Simulation summary

MnPd₄Al₃ (#166) by r²SCAN → unit cell volume (hexagonal axes) 345.4 Å³, number of formula units Z 3
NaBiSe2 (R3m) by rSCAN → unit cell volume (hexagonal axes, Z = 3) 329.7 Å³, volume per atom 27.48 Å³
MgPdInSb₃ (#156) by r2SCAN+rVV10 → unit cell volume (Z = 2) 321.5 Å³
marcasite iron(II) disulfide (#58) by r²SCAN → unit cell volume 80.83 Å³, number of atoms in the cell 6
Cs₂Li₄WO₆ (#164) by PBEsol → unit cell volume (Z = 1) 169.6 Å³
CaCdMn₁₁Al₇Si₁₁O₄₄(AsO₄) (#1) by r2SCAN+U → unit cell volume (Z = 1) 807.2 Å³
Cu₂Hg₂Ga₂TeS₅ (#1) by r2SCAN+D3(BJ)+SOC → unit cell volume 261.3 Å³, number of atoms in the cell 12, volume per atom 21.77 Å³
RhSi2 (Fm-3m) by MS-B86bl → unit cell volume 180.4 Å³, number of formula units Z 4, volume per atom 15.04 Å³